SevenNet-0 (machine-learned potential) predicts that In3SeS [P2/m] has a frequency of the lowest Γ-point optical mode (negative values denote imaginary frequencies) of 15.36 cm⁻¹. r2SCAN predicts that Yb2Tl [Pnma] has a formation enthalpy of -0.44 eV per atom. r2SCAN+U gives KMnInF6 [P-31c] a site-projected magnetic moment of Mn of 4.28 Bohr magnetons. r2SCAN gives HfTaB2 [Amm2] a single-crystal elastic constant C44 of 218 GPa, a single-crystal elastic constant C55 of 213 GPa and a single-crystal elastic constant C66 of 248 GPa.